r2SCAN meta-GGA run on monoclinic AgPtCu2 (P2/c), +2% (001) biaxial strain, out-of-plane dimension fixed (remark: doubtful) finished: strain energy = 11.36 meV atom⁻¹